Calculated properties

formula & space group & functional & result \\
\hline
NbMnPd4 & C2/m & r2SCAN meta-GGA & magnitude of e²qQ/h at the Mn site 18.1 MHz; maximum manganese nuclear quadrupole resonance (NQR) frequency 4.96 MHz \\
Rb$_{2}$LiCrCl$_{6}$ & P-3m1 & r2SCAN+U+rVV10 & magnitude of e²qQ/h at the Li site 0.042 MHz; maximum lithium nuclear quadrupole resonance (NQR) frequency 0.021 MHz; V$_{zz}$(Cr) -0.067 ×10²¹ V/m²; quadrupole asymmetry parameter for chromium 0.02; magnitude of e²qQ/h at the Cr site 0.243 MHz; maximum chromium nuclear quadrupole resonance (NQR) frequency 0.122 MHz \\
TlPbInCl6 & P312 & r2SCAN+rVV10 & magnitude of e²qQ/h at the In site 3.25 MHz; maximum indium nuclear quadrupole resonance (NQR) frequency 0.541 MHz; V$_{zz}$(Cl) 9.99 ×10²¹ V/m²; quadrupole asymmetry parameter for chlorine 0.81; magnitude of e²qQ/h at the Cl site 19.7 MHz; maximum chlorine nuclear quadrupole resonance (NQR) frequency 10.9 MHz \\
SrZn2Ge2 & I4/mmm & r2SCAN meta-GGA & magnitude of e²qQ/h at the Zn site 9.09 MHz; maximum zinc nuclear quadrupole resonance (NQR) frequency 2.73 MHz; V$_{zz}$(Ge) -11.7 ×10²¹ V/m²; quadrupole asymmetry parameter for germanium 0.00; magnitude of e²qQ/h at the Ge site 55.4 MHz; maximum germanium nuclear quadrupole resonance (NQR) frequency 9.24 MHz \\